| formula | space group | case | method | remark | result |
|---|---|---|---|---|---|
| Ca2LaNbO6 | R3, No. 146 | substitutional zirconium impurity at the lanthanum site (Zr_La) | r2SCAN with HSE06 band edges | further charges may be stable | emission width at 300 K (hole capture at charge 0) 0.68 eV |
| SrCa3O4 | Pm-3m, No. 221 | substitutional nitrogen impurity at the oxygen site (N_O), Wyckoff site 1b, x = 0.5, y = 0.5, z = 0.5 | r2SCAN with HSE06 band edges | - | emission width at 300 K (electron capture at charge 0) 0.58 eV |
| scheelite-type KIO4 | - | interstitial hydrogen atom (H_i) | r2SCAN with HSE06 band edges | - | emission width at 300 K (hole capture at charge 0) 0.74 eV |
| LaCuOSe | P4/nmm, No. 129 | substitutional fluorine impurity at the selenium site (F_Se) | r2SCAN with HSE06 band edges | - | emission width at 300 K (hole capture at charge 0) 0.46 eV |